We ran DFT (PBE) on Mn2Rh4AlSi (No. 123) and found that its conventional cell volume is 108.4 Å³, its number of atoms in the cell is 8 and its volume per atom is 13.55 Å³.

When sphalerite-type cadmium telluride is calculated with PBE+D3(BJ), the cell volume (8 atoms) is 277.0 Å³ and the volume per atom is 34.62 Å³.

When wurtzite AlN (P63mc) is calculated with r2SCAN+rVV10, the unit cell volume is 41.48 Å³ and the number of atoms in the cell is 4.

We ran DFT (PBEsol) on In5BAs6 (Pm) and found that its unit-cell volume is 303.6 Å³ and its number of atoms in the cell is 12.

When zinc silicon nitride (ZnSiN2) (No. 187) is calculated with r2SCAN+D3(BJ), the conventional cell volume (4 atoms) is 45.62 Å³.

When BaTa2O6 (P-31m) is calculated with DFT (LDA), the cell volume is 134.9 Å³ and the number of atoms in the cell is 9.

When Mo3Co5 (Cmmm) is calculated with DFT (PBEsol), the conventional cell volume is 189.8 Å³, the number of atoms in the cell is 16 and the volume per atom is 11.86 Å³.

We ran MACE-MPA-0 (machine-learned potential) on Hf2NbNiSi4 (Pm) and found that its volume of the unit cell is 123.5 Å³, its number of atoms in the cell is 8 and its volume per atom is 15.44 Å³.

We ran DFT (PBEsol) on AgCu2Al (No. 59) and found that its unit-cell volume (Z = 2) is 107.2 Å³.

We ran MACE-MPA-0 (machine-learned potential) on NiPdGeSi (No. 6) and found that its unit cell volume is 114.0 Å³ and its number of formula units Z is 2.

We ran SevenNet-l3i5 (machine-learned potential) on AgAuMn2As2 (No. 115) and found that its volume of the unit cell is 105.5 Å³, its number of formula units Z is 1 and its volume per atom is 17.58 Å³.

We ran r2SCAN+rVV10 on C22H16CoN14S2 (No. 2) and found that its unit cell volume is 569.2 Å³, its number of formula units Z is 1 and its volume per atom is 10.35 Å³.